DFT results

Al<sub>10</sub>Fe<sub>2</sub>Sc in Cmcm, Mössbauer signal from 57Fe nuclei by r2SCAN → isomer shift against α-iron (Fe) 0.22 mm/s, quadrupole splitting (Fe) -0.14 mm/s, field gradient Vzz (Fe) -0.83 ×10²¹ V/m², field gradient's asymmetry (Fe) 0.57
C<sub>15</sub>H<sub>18</sub>FeLiN in P-1, Mössbauer signal from 57Fe nuclei by r²SCAN+rVV10 → isomer shift against α-iron (Fe) 0.39 mm/s, quadrupole splitting (Fe) 1.84 mm/s, field gradient Vzz (Fe) 10.9 ×10²¹ V/m², field gradient's asymmetry (Fe) 0.25